Simulation summary

When Ni2CoSc6 [Immm] is calculated with DFT (r2SCAN), the hull distance is 38 meV/atom, the cohesive energy (E_coh) is 4.50 eV per atom, the density of states at the Fermi level is 0.77 per eV per atom, the bare electronic specific heat coefficient γ is 16.20 mJ/(mol K²) and the ρ is 4.40 g cm⁻³.